r²SCAN+rVV10 run on Cs1 Mo1 S2 Se2 Ta1 (space group Pmm2, #25), neutral S vacancy defect, S-rich finished: formation enthalpy = 3.43 eV
DFT-HSE06 run on Mg2 Pa1 Se6 Tl3 (space group C2/m, #12) finished: theoretical smallest valence-to-conduction band separation at the same k-point = 2.04 eV, theoretical band gap with SOC = 1.67 eV, theoretical lowest direct energy gap with spin–orbit effects = 1.93 eV
DFT-r2SCAN run on In1 Mg2 Ni1 (space group P4/mmm, #123) finished: ħω_p = 6.53 eV, Fermi velocity vF (rms) = 8.90 ×10⁵ m/s, resistivity–mean free path product (ρλ) = 11.8 ×10⁻¹⁶ Ω m²
DFT-r2SCAN run on Ca4SiN4 (space group P21/c) finished: hull distance = 0.0 meV atom⁻¹, atomization energy per atom = 4.83 eV/atom, D_calc = 3.04 g/cc
r²SCAN+rVV10 run on plutonium tribromide (PuBr₃) (space group C2/m, #12) finished: D_calc = 6.80 g/cc; vs experiment: PuBr3 (Cmcm): density = 6.75 g/cm³ (298 K, X-ray)
DFT-r2SCAN run on Br2 Cu4 O12 Pb1 Se4 (space group C2/c, #15) finished: hull distance = 0.0 meV atom⁻¹, atomization energy per atom = 3.67 eV/atom, D_calc = 5.01 g/cc, formation energy per atom including spin-orbit coupling = -0.817 eV/atom
SCAN+rVV10 run on Bi2 Sc1 V2 Zr1 (space group I4mm, #107) finished: theoretical energy gap = 0.00 eV
DFT (LDA) run on NbAg4 (space group I4/m), -3% biaxial strain in the (001) plane finished: lowest ω_opt(Γ) (< 0 if imaginary) = 132.6 cm-1